Fe2GaRh4Zn(101) surface (No. 123), terminated by 2 Rh over 2 Fe and, on the other side, terminated by ZnGa over 2 Rh by DFT (r2SCAN) → mean surface energy 2.60 J/m², mean tensile surface stress averaged over directions 2.2 N/m
half-Heusler TiNiSn (F-43m), (100) surface, ending in Ni over TiSn and, on the other side, ending in TiSn over Ni by DFT (r2SCAN) → mean surface energy 2.09 J/m², mean tensile surface stress averaged over directions 1.7 N/m
Cu3Ni(110) surface (No. 221), terminated by NiCu over 2 Cu and, on the other side, terminated by 2 Cu over NiCu by DFT (r2SCAN) → mean surface energy 2.06 J/m², mean tensile surface stress averaged over directions 1.5 N/m
Sc5Zn4Zr(001) surface (No. 123), terminated by Sc over Zn, Sc, Zn and Sc and, on the other side, terminated by Zn over Sc and Zr by DFT (r2SCAN) → mean surface energy 1.59 J/m², mean tensile surface stress averaged over directions 1.2 N/m
BFe6Ge2(0001) surface (No. 189), terminated by Fe3B over Fe3Ge2 and, on the other side, terminated by Fe3Ge2 over Fe3B by DFT (r2SCAN) → mean surface energy 2.07 J/m², mean tensile surface stress averaged over directions 0.5 N/m
tetragonal silicon disulfide(112) surface, terminated by half a layer of S over S and Si and, on the other side, terminated by half a layer of S over Si by DFT (r2SCAN) → mean surface energy 0.65 J/m², filled surface states above valence top 0.98 eV, empty surface states below conduction bottom 0.54 eV, mean tensile surface stress averaged over directions 0.5 N/m
Mg5Rh2(0001) surface (No. 194), terminated by Mg over 3 Mg and, on the other side, terminated by 3 Mg over Mg3Rh4 by DFT (r2SCAN) → mean surface energy 0.96 J/m², mean tensile surface stress averaged over directions 1.8 N/m
HfZr3N4 (Pm-3m), (210) surface, ending in half a plane of Zr2N2 over HfZrN2 by DFT (r2SCAN) → mean surface energy 2.36 J/m², mean tensile surface stress averaged over directions 2.0 N/m
Yb4As3 (I-43d), (100) surface, ending in As over 2 Yb and, on the other side, ending in 2 Yb over 2 As by r2SCAN+rVV10 → mean surface energy 1.28 J/m², mean tensile surface stress averaged over directions 0.4 N/m
Co4Ga5Mn(001) surface (No. 123), terminated by Mn over Ga and, on the other side, terminated by Ga over Co, Ga, Co, Ga, Co, Ga and Co by DFT (r2SCAN) → mean surface energy 1.59 J/m², mean tensile surface stress averaged over directions 1.3 N/m
Au3Ba4Sr(102) surface (No. 9), terminated by BaAu0.5 (out of Ba4SrAu2) over half a layer of Au, Ba3Sr0.5Au1.5 (out of Ba4SrAu2) and Au and, on the other side, terminated by BaSr0.5Au0.5 (out of Ba4SrAu2) over half a layer of Au, Ba3SrAu1.5 (out of Ba4SrAu2) and Au by DFT (r2SCAN) → mean surface energy 0.50 J/m², mean tensile surface stress averaged over directions 0.2 N/m
inverse perovskite AlCSc3(100) surface, terminated by Sc2C over ScAl and, on the other side, terminated by ScAl over Sc2C by DFT (r2SCAN) → mean surface energy 1.57 J/m², mean tensile surface stress averaged over directions 0.7 N/m
Ga5PtU(001) surface (No. 123), terminated by UGa over 2 Ga and, on the other side, terminated by 2 Ga over Pt by DFT (r2SCAN) → mean surface energy 1.23 J/m², mean tensile surface stress averaged over directions 0.7 N/m